{"compound": "KBa2Nb3O10", "space_group": "P4/mmm", "method": "DFT-r2SCAN", "O 2p electron count per atom (filled states)": 5.0, "VBM-referenced center of mass of the occupied O 2p partial DOS [eV]": -2.09}
{"compound": "HfTiCoRh", "space_group": "F-43m", "method": "DFT-r2SCAN", "CIE 1976 lightness": 74, "a* value": 2, "color parameter b*": 1, "CIELAB chroma C*": 3}
{"compound": "2H-MoS2", "space_group": "P63/mmc", "system": "F on S's site next to interstitial H", "method": "DFT-HSE06", "pair binding energy (positive means attraction) for (F_S-H_i)^{2+} from F_S^{1+} + H_i^{1+} [eV]": -0.11, "pair binding energy (positive means attraction) for (F_S-H_i)^{0} from F_S^{0} + H_i^{0} [eV]": 1.13, "pair binding energy (positive means attraction) for (F_S-H_i)^{1-} from F_S^{0} + H_i^{1-} [eV]": 1.23}
{"compound": "Y3Pt2Si4", "space_group": "C2/m", "method": "DFT-r2SCAN", "remark": "metallic, and in good metals electrons carry most of the heat", "ratio of bulk modulus to shear modulus": 1.94, "speed of longitudinal sound waves [km/s]": 5.23, "transverse acoustic velocity [km/s]": 2.89, "average sound velocity [km/s]": 3.22, "Debye temperature θ_D [K]": 355, "minimum lattice thermal conductivity [W/m·K]": 0.84}
{"compound": "La2EuS4", "space_group": "I-42d", "system": "calculated at 600 K", "method": "DFT-r2SCAN", "cubic-to-harmonic force ratio in percent at classical thermal displacements": 22, "percent of heat-carrying phonon scattering due to four-phonon processes": 9, "Wigner coherence term as a percentage of total κ_L": 21}
{"compound": "TbNiSb2", "space_group": "P4/nmm", "method": "DFT-r2SCAN", "ε″ (interband, 3 eV)": 10, "ε″ (interband, 5 eV)": 8.9}
{"compound": "CrV2Te6", "space_group": "C2/m", "method": "r²SCAN + SOC", "MAE density [MJ/m³]": 0.19, "spin-only magnetisation [T]": 0.26}
{"compound": "orthorhombic Ti6Ge5(010) deposited on cubic gadolinium oxide (110)", "method": "r²SCAN+rVV10", "remark": "this method failed a lab check: work of separation", "interface separation energy [J/m2]": 2.06}
{"compound": "CaIr2SiAs", "space_group": "P4/nmm", "method": "DFT-r2SCAN", "DOS at the Fermi level [per eV per atom]": 0.46}
{"compound": "Na2CdMnBr6", "space_group": "R3", "method": "r²SCAN+U+rVV10 shifted to the HSE06 gap", "real part of the refractive index at 589 nm with the electric field perpendicular to c": 1.94, "index of refraction along c at a wavelength of 589 nm": 1.95}
{"compound": "Ba6Te3SeS2", "space_group": "C2/m", "method": "r²SCAN+rVV10", "one-dimensional rms displacement of Ba atoms at 0 K [angstrom]": 0.041, "one-dimensional rms displacement of Te atoms at 0 K [angstrom]": 0.042, "one-dimensional rms displacement of Se atoms at 0 K [angstrom]": 0.047, "one-dimensional rms displacement of S atoms at 0 K [angstrom]": 0.059}
{"compound": "InGa6P7", "space_group": "R3m", "method": "DFT-PBEsol", "V/N [Å³/atom]": 20.8}